AgCu5I6 (space group Pm) | SevenNet-l3i5 (machine-learned potential) | unit cell volume (Z = 1): 349.4 Å³ | volume per atom: 29.12 Å³
SmAu2Ge2 (space group I4/mmm) | PET-OMat-S (machine-learned potential) | volume of the unit cell (10 atoms): 206.3 Å³
Nb3Pd4Si4 (space group #71) | HSE06 | volume of the conventional unit cell: 333.1 Å³ | number of formula units Z: 2
InGaN2 (space group #156) | r2SCAN | unit-cell volume (4 atoms): 53.80 Å³
AgIBr2 (space group C2/m) | r2SCAN | unit-cell volume (Z = 2): 254.6 Å³ | volume per atom: 31.82 Å³
RaFeIO6 (space group #149) | r2SCAN | unit cell volume: 141.8 Å³ | number of formula units Z: 1
Pu3Si2 (space group #127) | PET-OMat-S (machine-learned potential) | cell volume (10 atoms): 224.6 Å³
MoCo8 (space group I4/mmm) | EAM (force field) | unit cell volume (Z = 2): 209.9 Å³
Mg5HgS2Te4 (space group P3m1) | HSE06 | volume of the conventional unit cell (Z = 1): 360.7 Å³ | volume per atom: 30.06 Å³
Sc6Mg5Ga (space group #65) | r2SCAN | cell volume V (Z = 2): 535.2 Å³ | volume per atom: 22.30 Å³
AgScS2 (space group #109) | r²SCAN+rVV10 | unit cell volume (Z = 4): 309.9 Å³
Pt3Ag (space group #221) | MACE-MPA-0 (machine-learned potential) | conventional cell volume (Z = 1): 63.54 Å³
Sc2AgGa (space group #225) | OFR2 | unit cell volume (16 atoms): 304.1 Å³
CdSnAs2 (space group #166) | MACE-MPA-0 (machine-learned potential) | volume of the unit cell (hexagonal axes): 278.6 Å³ | number of atoms in the cell: 12
GaTaO4 (space group #12) | PET-OMAD-S (machine-learned potential) | unit cell volume: 299.5 Å³ | number of atoms in the cell: 24
RaTi2OTe2 (space group P4/mmm) | r2SCAN | conventional cell volume: 145.4 Å³ | number of atoms in the cell: 6
LaSH (space group #187) | LDA | cell volume V (Z = 1): 51.81 Å³
spinel LiTi2O4 | revPBE+D3 | unit cell volume: 580.7 Å³ | number of formula units Z: 8
Cd2SnGeP2As2 (space group #5) | r2SCAN | unit-cell volume: 405.3 Å³ | number of formula units Z: 2 | volume per atom: 25.33 Å³
V4Ni5 (space group #139) | r2SCAN | volume of the conventional unit cell: 208.8 Å³ | number of atoms in the cell: 18
Ga7P2As4Sb (space group R3m) | MACE-MPA-0 (machine-learned potential) | cell volume V (hexagonal axes): 992.0 Å³ | number of formula units Z: 3
NpOs2Si2 (space group #139) | r2SCAN | volume of the conventional unit cell: 168.7 Å³ | number of formula units Z: 2
CuPt-ordered In2PAs | PET-OMAD-S (machine-learned potential) | volume of the unit cell (hexagonal axes): 321.4 Å³ | number of formula units Z: 3
In4NP2Sb (space group P3m1) | r2SCAN | unit cell volume (8 atoms): 200.8 Å³
Ta2NbGe3C6 (space group #156) | MACE-MPA-0 (machine-learned potential) | unit cell volume (12 atoms): 156.5 Å³ | volume per atom: 13.04 Å³
Cu2(OH)Cl3 (space group #2) | r²SCAN+rVV10 | volume of the unit cell: 232.4 Å³ | number of atoms in the cell: 14
PbCuOS (space group #47) | MACE-MPA-0 (machine-learned potential) | unit cell volume: 74.40 Å³ | number of atoms in the cell: 4
MgGa2SiN4 (space group I-42m) | r²SCAN+D3(BJ) | unit cell volume (Z = 2): 173.4 Å³ | volume per atom: 10.84 Å³
Li3AlS3 (space group #15) | r²SCAN+rVV10 | conventional cell volume: 998.5 Å³ | number of formula units Z: 8
Cs2VCl4Br2 (space group #139) | r2SCAN | unit cell volume: 571.3 Å³ | number of atoms in the cell: 18
MgNi4P2 (space group R-3m) | r2SCAN | cell volume V (hexagonal axes, Z = 3): 262.7 Å³
Tl2InI5 (space group #8) | r²SCAN+rVV10 | cell volume (16 atoms): 728.2 Å³